Calculated properties

Formula	Space group	Method	Result
CaMgSe2	R-3m	r2SCAN	electron–LO-phonon coupling constant α_e 1.49; polaron binding energy E_pol (electron) 55 meV; polaron-renormalized electron effective mass 0.59 mₑ; hole–LO-phonon Fröhlich coupling α_h 1.68; E_bind of the hole polaron 62 meV; polaron-renormalized hole effective mass 0.78 mₑ
La₂GeWO₈	I4̄, no. 82	r2SCAN	electron–LO-phonon coupling constant α_e 5.81; hole–LO-phonon Fröhlich coupling α_h 6.87; average LO phonon energy 53 meV
Ag2IF·H2O	P21	r2SCAN+rVV10 and r2SCAN	electron–LO-phonon coupling constant α_e 1.42; polaron binding energy E_pol (electron) 35 meV; polaron-renormalized electron effective mass 0.34 mₑ; hole–LO-phonon Fröhlich coupling α_h 2.77; E_bind of the hole polaron 71 meV; average LO phonon energy 24 meV
Ba3InRhO6	R-3c	r2SCAN	electron–LO-phonon coupling constant α_e 1.70; polaron binding energy E_pol (electron) 80 meV; polaron-renormalized electron effective mass 0.65 mₑ; hole–LO-phonon Fröhlich coupling α_h 5.04; E_bind of the hole polaron 249 meV; average LO phonon energy 46 meV
ZrCuBiS₄	Imma, no. 74	r2SCAN	electron–LO-phonon coupling constant α_e 0.717; polaron binding energy E_pol (electron) 22 meV; polaron-renormalized electron effective mass 0.41 mₑ; hole–LO-phonon Fröhlich coupling α_h 0.888; E_bind of the hole polaron 27 meV; polaron-renormalized hole effective mass 0.68 mₑ
ZnSnF6	R-3	r2SCAN	electron–LO-phonon coupling constant α_e 3.57; polaron binding energy E_pol (electron) 174 meV; polaron-renormalized electron effective mass 1.2 mₑ; hole–LO-phonon Fröhlich coupling α_h 9.83; average LO phonon energy 46 meV
Ca₈N₄S	F4̄3m, no. 216	r2SCAN	electron–LO-phonon coupling constant α_e 1.34; polaron binding energy E_pol (electron) 67 meV; polaron-renormalized electron effective mass 1.8 mₑ; hole–LO-phonon Fröhlich coupling α_h 2.04; E_bind of the hole polaron 103 meV
Rh2O3(III)-type indium oxide	-	r2SCAN	electron–LO-phonon coupling constant α_e 0.877; polaron binding energy E_pol (electron) 58 meV; polaron-renormalized electron effective mass 0.22 mₑ; average LO phonon energy 66 meV
TaNa₅O₅	C2/c, no. 15	r2SCAN	electron–LO-phonon coupling constant α_e 2.46; polaron binding energy E_pol (electron) 154 meV; polaron-renormalized electron effective mass 0.87 mₑ; hole–LO-phonon Fröhlich coupling α_h 9.71; average LO phonon energy 61 meV
BaHfGe2O7	C2	r2SCAN	electron–LO-phonon coupling constant α_e 2.41; polaron binding energy E_pol (electron) 132 meV; polaron-renormalized electron effective mass 0.71 mₑ; hole–LO-phonon Fröhlich coupling α_h 5.88; average LO phonon energy 53 meV
DyLiSe₂	R3̄m, no. 166	r2SCAN	electron–LO-phonon coupling constant α_e 1.61; polaron binding energy E_pol (electron) 53 meV; polaron-renormalized electron effective mass 0.61 mₑ; hole–LO-phonon Fröhlich coupling α_h 2.30; E_bind of the hole polaron 76 meV
Nb12WO33	C2	r2SCAN	electron–LO-phonon coupling constant α_e 2.37; polaron binding energy E_pol (electron) 199 meV; average LO phonon energy 81 meV